When AuOCl (space group R-3) (temperature: 600, bands: hse06, doping: 21) is calculated with Boltzmann transport at a constant relaxation time (r2SCAN's bands fitted to HSE06's, with spin-orbit coupling), the Seebeck coefficient with 10²¹ holes per cm³ at 600 K from the bands alone is 269 μV/K, the conductivity mass with 10²¹ holes per cm³ at 600 K is 30.55 mₑ, the complexity factor with 10²¹ holes per cm³ at 600 K is 0.1, the peak power factor with holes at 600 K for 10 fs is 6.7 μW/(cm K²), the peak power factor with holes at 600 K for 10 fs along the best axis is 9.3 μW/(cm K²) and the ratio of the best axis's peak power factor with holes at 600 K to the worst axis's at that doping is 1.7.